Within r2SCAN, La8CoRhAu2 (P2/m, no. 10) is found to have an energy above hull of 89 meV/atom, a cohesive energy of 4.44 eV/atom, a states at Fermi level of 1.09 per eV per atom, an unenhanced Sommerfeld coefficient of 30.7 mJ/(mol K²), a density of 7.31 g/cm³ and a formation energy with spin-orbit coupling of -0.415 eV/atom.
VCrAlC (R3m, no. 160) was studied in r2SCAN, where its energy above hull equals 91 meV/atom, its cohesive energy equals 5.17 eV/atom, its states at Fermi level equals 0.55 per eV per atom, its unenhanced Sommerfeld coefficient equals 5.16 mJ/(mol K²) and its density equals 5.06 g/cm³.
LaN2 (C2/c, no. 15) was studied in r2SCAN, where its energy above hull equals 0.0 meV/atom, its cohesive energy equals 5.55 eV/atom, its states at Fermi level equals 0.50 per eV per atom, its unenhanced Sommerfeld coefficient equals 3.54 mJ/(mol K²) and its density equals 6.31 g/cm³.
Sr3Al2SbO9 (P-3m1, no. 164) was studied in r2SCAN, where its energy above hull equals 37 meV/atom, its cohesive energy equals 5.52 eV/atom, its states at Fermi level equals 0.23 per eV per atom, its unenhanced Sommerfeld coefficient equals 8.1 mJ/(mol K²), its density equals 5.60 g/cm³ and its formation energy with spin-orbit coupling equals -2.803 eV/atom.